ZnTeO4 in Pnc2 / r²SCAN (remark: signs depend on the cell's orientation) / second-harmonic coefficient (d32) 6.28 pm/V / second-harmonic coefficient (d31) 6.13 pm/V / second-harmonic coefficient (d33) -0.28 pm/V
MgWS4 in P2/c, -4.5% biaxial strain in the (100) plane / GGA-PBEsol / energy relative to the unstrained cell 25.59 meV/atom / mean in-plane stress, positive in tension -4.584 GPa
NbWB2 in Pmc21 / PET-OMat-S (machine-learned potential) / lowest optical phonon at the zone centre (negative if imaginary) 128.3 cm⁻¹
La3ONS2 in C2/m / r²SCAN / electron Frohlich coupling 2.35 / electron polaron binding 113 meV / electron polaron mass 1.8 m_e / mean longitudinal polar phonon 47 meV
TiV3O in P4/mmm, (101) surface / GGA-PBEsol / surface energy 3.12 J/m2
Sr3MoO6 in P21/c, point defect Mo_Sr, site 2a at 0 0 0, in the growth that favours it most / r²SCAN with HSE06 band edges (remark: further charges may be stable) / formation energy with Fermi level in mid gap -5.14 eV
SrAlSiN3 in P21 / r²SCAN / largest Pockels coefficient 1.57 pm/V / largest n3r 15.2 pm/V / largest n3r over the permittivity along the field 1.37 pm/V
BaF2(111) (Fm-3m)/KInTe2(100) (I4/mcm) heterojunction / r²SCAN+rVV10 with HSE06 band edges / valence offset (film less substrate) -4.16 eV / conduction offset (film less substrate) 3.06 eV
CuAsF5 in P21 / r²SCAN+rVV10 / volume 13.4 Å³/atom
CaMnIrSi2 in I-4m2 / r²SCAN / states at the Fermi level per eV per atom of its element (Ca 3d) 0.21 / states at the Fermi level per eV per atom of its element (Mn 3d) 0.36 / states at the Fermi level per eV per atom of its element (Ir 5d) 0.28 / states at the Fermi level per eV per atom of its element (Si 3p) 0.16
GaCrNbO6 in P42nm / r²SCAN / formation energy -2.37 eV/atom
CaSnGe2Se4 in P4/mmm / r²SCAN+rVV10 / density 5.30 g/cm³ / energy above competing phases 85 meV/atom / cohesive energy 3.82 eV/atom / states at Fermi level 0.04 per eV per atom
Ag2Ga2Te3Se in C2, at 300 K / r²SCAN+rVV10 / median free path (heat carriers) 22 nm / median speed (heat carriers) 1.5 km/s / median lifetime (heat carriers) 11 ps
Cs3B6H12Se4Br in P63mc / r²SCAN / elastic constant (C11) 22.0 GPa / elastic constant (C12) 6.3 GPa / elastic constant (C13) 7.5 GPa / elastic constant (C33) 26.6 GPa / elastic constant (C44) 7.8 GPa
Li2SnSe3·7H2O in P-1 / r²SCAN+rVV10 / electron effective mass 0.60 m_e
Sr2Mn3Bi2O2 in I4/mmm, (112) surface, Sr-terminated, with Bi beneath / r²SCAN / work function 3.35 eV